DFT results

crystal; symmetry; method; remark; result
BaIn2Sn3; P6/mmm; r2SCAN; -; "hull distance 173 meV atom⁻¹; E_coh 2.98 eV atom⁻¹; electronic density of states at the Fermi level N(EF) 0.50 per eV per atom; Sommerfeld constant without mass enhancement 7.08 mJ/(mol K²); mass density 6.37 g cm⁻³; ΔEf with SOC -0.214 eV atom⁻¹"
ScPd5As; P4/mmm; r2SCAN; -; "hull distance 0.0 meV atom⁻¹; E_coh 4.65 eV atom⁻¹; electronic density of states at the Fermi level N(EF) 0.23 per eV per atom; Sommerfeld constant without mass enhancement 3.71 mJ/(mol K²); mass density 9.66 g cm⁻³"
Hf6MnP2; P-62m; r2SCAN; -; "hull distance 91 meV atom⁻¹; E_coh 6.05 eV atom⁻¹; electronic density of states at the Fermi level N(EF) 0.51 per eV per atom; Sommerfeld constant without mass enhancement 10.89 mJ/(mol K²); mass density 12.04 g cm⁻³; ΔEf with SOC -0.700 eV atom⁻¹"
La2FeCoGe4; Amm2; r2SCAN; -; "hull distance 49 meV atom⁻¹; E_coh 4.68 eV atom⁻¹; electronic density of states at the Fermi level N(EF) 0.54 per eV per atom; Sommerfeld constant without mass enhancement 10.24 mJ/(mol K²); mass density 7.17 g cm⁻³"
CuCo3Sn2S8; Imm2; r2SCAN; -; "vibrational entropy at 50 K 25 J/(mol K); vibrational entropy at 100 K 98 J/(mol K); vibrational entropy at 200 K 251 J/(mol K); vibrational entropy at 298 K 367 J/(mol K); vibrational entropy at 600 K 596 J/(mol K); vibrational entropy at 1000 K 771 J/(mol K)"
Tl2UBr8; C2/m; r2SCAN+rVV10; -; "hull distance 79 meV atom⁻¹; E_coh 3.13 eV atom⁻¹; electronic density of states at the Fermi level N(EF) 0.18 per eV per atom; Sommerfeld constant without mass enhancement 4.6 mJ/(mol K²); mass density 5.31 g cm⁻³; ΔEf with SOC -1.061 eV atom⁻¹"
Sc5Rh4Zn; P4/mmm; r2SCAN; -; "hull distance 1 meV atom⁻¹; E_coh 5.28 eV atom⁻¹; electronic density of states at the Fermi level N(EF) 0.34 per eV per atom; Sommerfeld constant without mass enhancement 7.9 mJ/(mol K²); mass density 6.89 g cm⁻³"
Hf2ZrRh; P4/mmm; r2SCAN; -; "hull distance 30 meV atom⁻¹; E_coh 6.42 eV atom⁻¹; electronic density of states at the Fermi level N(EF) 0.86 per eV per atom; Sommerfeld constant without mass enhancement 8.08 mJ/(mol K²); mass density 11.58 g cm⁻³; ΔEf with SOC -0.462 eV atom⁻¹"
Cs2Hg2SnI4; I4/mmm; r2SCAN+rVV10; -; "hull distance 31 meV atom⁻¹; E_coh 2.33 eV atom⁻¹; electronic density of states at the Fermi level N(EF) 0.019 per eV per atom; Sommerfeld constant without mass enhancement 0.36 mJ/(mol K²); mass density 5.89 g cm⁻³; ΔEf with SOC -0.942 eV atom⁻¹"
La2ZnFeO6; R-3; r2SCAN+U; -; "hull distance 24 meV atom⁻¹; electronic density of states at the Fermi level N(EF) 0.13 per eV per atom; Sommerfeld constant without mass enhancement 3.0 mJ/(mol K²); mass density 6.86 g cm⁻³"
amorphous In64Zn22Sn14 oxide; -; r2SCAN+rVV10; a learned potential made the glass; "vibrational entropy at 300 K 2.68 k_B per atom; zero-point energy 60.6 meV atom⁻¹"
TmBi2O4I; P4/mmm; r2SCAN; -; "vibrational entropy at 50 K 32.0 J/(mol K); vibrational entropy at 100 K 85.6 J/(mol K); vibrational entropy at 200 K 172.0 J/(mol K); vibrational entropy at 298 K 236.0 J/(mol K); vibrational entropy at 600 K 364.0 J/(mol K); vibrational entropy at 1000 K 463.2 J/(mol K)"